triclinic CaGe₂O₅, antisite germanium on the calcium sublattice (Ge(Ca))
functional: r²SCAN with HSE06 band edges
remark: further charges may be stable
emission width at 300 K (electron capture at charge +2): 0.76 eV

PtCu in C2/m
functional: vdW-DF3-opt1
remark: doubtful: it includes the strain energy of another functional's geometry
energy of formation: -0.11 eV/atom

ScTi₂In in Cmcm
functional: r2SCAN
nearest neighbours (Ti–Ti): 2.87 Å
nearest neighbours (Sc–In): 2.98 Å

Ba₃Ir(CN)₃ in P6₃/m, iridium monovacancy (V(Ir)), in the growth environment that most promotes this defect
functional: r²SCAN with HSE06 band edges
formation energy with Fermi level in mid gap: 2.75 eV

ZrCoNiZn(110) in F4̄3m, film thickness 4.2 Å
functional: r²SCAN+rVV10
remark: doubtful
density of states within about 0.2 eV of the Fermi level: 0.641 states/eV per atom

CaAgP(0001) deposited on CaZn₂As₂(0001), coincidence cell 2
functional: r²SCAN+rVV10 with HSE06 band edges
valence offset (film less substrate): 0.516 eV
conduction offset (film less substrate): -0.556 eV

MnRu₃Al₄ in I4/mmm
functional: r2SCAN
field gradient Vzz (Mn): -1.96 ×10²¹ V/m²
field gradient's asymmetry (Mn): 0.25
quadrupole coupling size (Mn): 15.6 MHz
highest NQR line (Mn): 4.62 MHz
field gradient Vzz (Al): 0.19 ×10²¹ V/m²
field gradient's asymmetry (Al): 0.35

LaSr₂Ca₃ in P4/mmm
functional: PBEsol
lowest optical phonon at the zone centre (negative if imaginary): 44.47 cm⁻¹

ZnAl₂Se₂S₂ in C2, temperature: 300, mass of: S, mass: 79.0
functional: Boltzmann equation in r²SCAN+rVV10, with S's mass set to 79
mean lattice thermal conductivity at 300 K by the Boltzmann equation in r2SCAN, with one element's mass changed: 10.43 W/(m K)
lattice thermal conductivity in its best direction at 300 K by the Boltzmann equation in r2SCAN, with one element's mass changed: 11.73 W/(m K)
lattice thermal conductivity in its worst direction at 300 K by the Boltzmann equation in r2SCAN, with one element's mass changed: 9.49 W/(m K)
ratio of the best direction's lattice thermal conductivity to the worst's at 300 K by the Boltzmann equation in r2SCAN, with one element's mass changed: 1.24
mean lattice thermal conductivity with one isotope of each element at 300 K by the Boltzmann equation in r2SCAN, with one element's mass changed: 10.73 W/(m K)
mean width of the phonons, as a share of their frequency, at 300 K by the Boltzmann equation in r2SCAN, with one element's mass changed: 0.70 %

TiPtGa₂ in P4/mmm
functional: r2SCAN
colour CIELAB (L*): 77
colour CIELAB (a*): -1
colour CIELAB (b*): 6
colour CIELAB (C*): 6

CaCd₂Sb₂ in P3̄m1, with the lattice vectors of CaMg₂Sb₂
functional: PBEsol
mean distance to the nearest neighbour: 2.931 Å
mean distance from the Cd site to its 4 nearest neighbours: 2.887 Å

amorphous Sc₂O₃, substitutional germanium impurity at the scandium site (Ge(Sc)), mean value for the sites sampled
functional: HSE06
remark: this method failed its lab check; a learned potential made the glass
transition level above valence band (+1/0): 4.31 eV
transition level below conduction band (+1/0): 1.18 eV
transition level above valence band (0/-1): 2.93 eV
transition level below conduction band (0/-1): 2.55 eV
transition level above valence band (+1/-1): 3.62 eV
transition level below conduction band (+1/-1): 1.86 eV